First-principles data

When FeCo2ZnC in C2/m is calculated with DFT (r2SCAN), the net magnetic moment is 0.00 μB/atom. We ran DFT (r2SCAN) on Fe2Pd6Cu in Fmmm and found that its net magnetic moment is 0.96 μB/atom. When Sr2PtTiO6 in I4/m is calculated with hybrid DFT (HSE06), the net magnetic moment is 0.00 μB/atom. When Cd2Nb2O7 in I-42d is calculated with DFT (r2SCAN), the net magnetic moment is 0.00 μB/atom. When FeSi in P2_1/c is calculated with SOGGA, the net magnetic moment is 0.37 μB/atom. Experimentally, FeSi (phase not stated) has a saturation moment per atom of 0.1 μB (5 K, disordered alloy, per Fe atom, magnetisation measurements). We ran r²SCAN+U on Cu3V4O12 in Im-3 and found that its net magnetic moment is 0.05 μB/atom. We ran DFT (r2SCAN) on Na3RhTi2S6 in C2/m and found that its net magnetic moment is 0.17 μB/atom. When Au3NbTe4 in P2 is calculated with r²SCAN+rVV10, the net magnetic moment is 0.00 μB/atom.